- BaNb4O6 (P4/mmm): r2SCAN meta-GGA compliances at 0 K (S11 + S12) 2.16 1/TPa, compliances at 0 K (S13) -0.76 1/TPa, compliances at 0 K (S33) 3.84 1/TPa
- PtNi3 (I4/mmm, No. 139): r2SCAN meta-GGA compliances at 0 K (S11 + S12) 3.52 1/TPa, compliances at 0 K (S13) -1.99 1/TPa, compliances at 0 K (S33) 5.48 1/TPa
- 1T-HfTe2: r2SCAN+rVV10 compliances at 0 K (S11 + S12) 11.0 1/TPa, compliances at 0 K (S13) -3.21 1/TPa, compliances at 0 K (S33) 32.4 1/TPa